Calculations on BaSrCaFeSe6 (F-43m) with LDA (remark: another spin order may be lower) yield a total magnetic moment of 2.51 μB/formula unit.

Calculations on RbNdTa$_{2}$O$_{7}$ (P4/mmm, #123) with r2SCAN (remark: 4f moments left out) yield a total magnetic moment of 0.00 μB/formula unit.

Calculations on LaMn$_{6}$VO$_{12}$ (R-3, #148) with r2SCAN yield a total magnetic moment of 26.0 μB/formula unit.

With AM05, we obtain for MnCoTe$_{2}$ (Pmma, #51) (remark: another spin order may be lower) a total magnetic moment of 2.54 μB/formula unit.

Calculations on Dy-211 (BaDy$_{2}$CuO$_{5}$) with RPBE (remark: in its own antiferromagnetic order; 4f moments left out) yield a total magnetic moment of 0.00 μB/formula unit.

Calculations on Li$_{6}$BiTaO$_{8}$ (P2, #3) with HSE06 yield a total magnetic moment of 0.00 μB/formula unit.

Calculations on γ-SeO$_{2}$ with HSE06+D3 yield a total magnetic moment of 0.00 μB/formula unit.

With HSE06, we obtain for ordered inverse spinel Mg$_{2}$TiO$_{4}$ a total magnetic moment of 0.00 μB/formula unit.

With r2SCAN, we obtain for InGa$_{2}$AlO$_{6}$ (C2/c, #15) a total magnetic moment of 0.00 μB/formula unit.

Calculations on Fe$_{21}$Al$_{2}$B$_{6}$ (Fm-3m, #225) with r2SCAN yield a total magnetic moment of 49.93 μB/formula unit.

With r2SCAN+rVV10, we obtain for Bi$_{3}$MnSe$_{6}$ (P2$_{1}$/m, #11) a total magnetic moment of 4.0 μB/formula unit.

With PBEsol, we obtain for Sr$_{2}$CrO$_{3}$H (Immm, #71) (remark: not the ground state) a total magnetic moment of 3.00 μB/formula unit.

Calculations on Ni$_{2}$Be$_{2}$Si (P-4c2, #116) with r2SCAN yield a total magnetic moment of 0.00 μB/formula unit.

With r2SCAN, we obtain for CsKBa$_{5}$Nb$_{8}$O$_{26}$ (P4/mmm, #123) a total magnetic moment of 0.00 μB/formula unit.

With r2SCAN, we obtain for BaAg7FeV7F48 (Cm) (remark: the magnetic order is undecided) a total magnetic moment of 4.00 μB/formula unit.

With r2SCAN, we obtain for Ti$_{2}$FeRh (P4/mmm, #123) a total magnetic moment of 0.70 μB/formula unit.

With r2SCAN+rVV10, we obtain for YMnNi$_{4}$ (F-43m, #216) a total magnetic moment of 5.60 μB/formula unit.

With r2SCAN, we obtain for Ti$_{3}$Ge$_{2}$C$_{2}$ (P-3m1, #164) a total magnetic moment of 0.00 μB/formula unit.

Calculations on Ti$_{3}$CrN$_{2}$ (Imma, #74) with v2-sregTM (remark: another spin order may be lower) yield a total magnetic moment of 1.22 μB/formula unit.

Calculations on Hf$_{3}$MoN$_{4}$ (Pm-3m, #221) with r2SCAN yield a total magnetic moment of 1.6 μB/formula unit.

Calculations on Sc$_{3}$GaO$_{6}$ (R-3, #148) with HSE06 yield a total magnetic moment of 0.00 μB/formula unit.

Calculations on Cu$_{3}$CdZn$_{2}$O$_{6}$ (P3m1, #156) with r2SCAN+D4 (remark: another spin order may be lower) yield a total magnetic moment of 2.93 μB/formula unit.

Calculations on Cs$_{4}$Rb$_{6}$K$_{4}$Si$_{4}$Te$_{3}$F$_{24}$ (R-3m, #166) with r2SCAN yield a total magnetic moment of 0.00 μB/formula unit.

Calculations on C$_{8}$H$_{4}$MnO$_{4}$ (P2/c, #13) with r2SCAN+rVV10 yield a total magnetic moment of 0.00 μB/formula unit.